{"compound": "cubic Ba2YRhO6", "space_group": "Fm-3m", "method": "r²SCAN", "E_above_hull [meV atom⁻¹]": 0.0, "E_coh per atom [eV atom⁻¹]": 5.63, "total DOS at the Fermi energy [per eV per atom]": 0.34, "γ_bare [mJ/(mol K²)]": 7.9, "theoretical density [g/cm3]": 6.45}
{"compound": "tetragonal ZnV2Se4", "space_group": "I41/amd", "method": "r²SCAN", "E_above_hull [meV atom⁻¹]": 45, "E_coh per atom [eV atom⁻¹]": 3.90, "total DOS at the Fermi energy [per eV per atom]": 0.26, "γ_bare [mJ/(mol K²)]": 4.20, "theoretical density [g/cm3]": 5.43}
{"compound": "NbRu2Au", "space_group": "P4/mmm", "method": "r²SCAN", "E_above_hull [meV atom⁻¹]": 53, "E_coh per atom [eV atom⁻¹]": 5.75, "total DOS at the Fermi energy [per eV per atom]": 0.53, "γ_bare [mJ/(mol K²)]": 4.96, "theoretical density [g/cm3]": 13.47, "DFT+SOC formation energy [eV atom⁻¹]": -0.170}
{"compound": "monoclinic MnTi2Se4", "space_group": "C2/m", "method": "r²SCAN", "E_above_hull [meV atom⁻¹]": 0.0, "E_coh per atom [eV atom⁻¹]": 4.49, "total DOS at the Fermi energy [per eV per atom]": 0.23, "γ_bare [mJ/(mol K²)]": 3.85, "theoretical density [g/cm3]": 5.39}
{"compound": "orthorhombic Hf7Sb2As2", "space_group": "Imm2", "method": "r²SCAN", "E_above_hull [meV atom⁻¹]": 67, "E_coh per atom [eV atom⁻¹]": 5.73, "total DOS at the Fermi energy [per eV per atom]": 0.64, "γ_bare [mJ/(mol K²)]": 16.5, "theoretical density [g/cm3]": 11.87, "DFT+SOC formation energy [eV atom⁻¹]": -0.698}
{"compound": "monoclinic Sr3Pt2Sb4", "space_group": "C2/m", "method": "r²SCAN+rVV10", "E_above_hull [meV atom⁻¹]": 97, "E_coh per atom [eV atom⁻¹]": 4.16, "total DOS at the Fermi energy [per eV per atom]": 0.36, "γ_bare [mJ/(mol K²)]": 7.65, "theoretical density [g/cm3]": 7.69, "DFT+SOC formation energy [eV atom⁻¹]": -0.897}
{"compound": "hexagonal ThAl3", "space_group": "P63/mmc", "method": "r²SCAN", "E_above_hull [meV atom⁻¹]": 0.0, "E_coh per atom [eV atom⁻¹]": 4.61, "total DOS at the Fermi energy [per eV per atom]": 0.55, "γ_bare [mJ/(mol K²)]": 5.20, "theoretical density [g/cm3]": 6.12, "DFT+SOC formation energy [eV atom⁻¹]": -0.432, "measured": "density = 6.141 g/cm³ (X-ray density), formation enthalpy = -26.7 kcal/mol, or -0.289 eV/atom (298 K)"}
{"compound": "Cu2MgAlSe4", "space_group": "I-42m", "method": "r²SCAN", "E_above_hull [meV atom⁻¹]": 33, "E_coh per atom [eV atom⁻¹]": 3.67, "total DOS at the Fermi energy [per eV per atom]": 0.66, "γ_bare [mJ/(mol K²)]": 12.32, "theoretical density [g/cm3]": 4.56}